C6H4Ag2N8 [Pna21], N vacancy, site 4a at 0.15 0.28 0.47 by r2SCAN+rVV10 with HSE06 band edges (remark: further charges may be stable; Its formation energy is below zero at every Fermi level, so either the crystal takes up this defect in bulk, or a competing phase that would limit it isn't listed) -> zero-phonon line for hole capture in charge state 0 1.91 eV, relaxation energy for hole capture in charge state 0 0.65 eV, average phonon energy for hole capture in charge state 0 122 meV, classical energy barrier for hole capture by multiphonon emission at charge 0 0.61 eV, PL peak position for radiative hole capture by the 0 charge state 1.26 eV, emission bandwidth at 300 K for hole capture by a center of charge 0 0.67 eV
Li7NbO6 [#146], substitutional titanium impurity at the niobium site (Ti(Nb)) by r2SCAN with HSE06 band edges (remark: The perfect crystal gains by a distortion that a defect or a carrier set off in another calculation, so it is probably unstable at 0 K, and these numbers are for the undistorted form) -> (0/−1) CTL above the VBM 1.74 eV, (0/−1) CTL below the CBM 3.62 eV
PbAl2S4 [#66] by r²SCAN -> electron–LO-phonon coupling constant αe 3.61, electron polaron stabilization energy 78 meV, mean longitudinal optical phonon energy 20 meV
Ga4BAs3Sb2 [#8] by evGW0@PBEsol -> calculated bandgap energy 0.9 eV
Pd2AuIn4 [C2/m] by vdW-DF3-opt2 -> calculated bandgap energy 0.0 eV
BaHg3Fe2Os2O12 [#201] by r2SCAN+rVV10 -> K0 187 GPa
ZnMnTa2O8 [#5] by r2SCAN+U -> Ps 13.1 μC/cm², barrier height for polarisation switching, upper bound 3.7 meV/atom, polar well depth ΔE per atom (upper bound) 3.7 meV/atom, upper bound on the ideal switching field 6.4 MV/cm, energy of the nonpolar reference structure relative to the polar phase 3.7 meV/atom
BeSe [P42/mnm] by PBEsol -> mean atomic volume 18 Å³/atom